First-principles data

Calculations on Cs2 Se4 Si1 Zn1 in Fddd with r2SCAN+rVV10 yield a mean electron mass of 0.85 electron masses.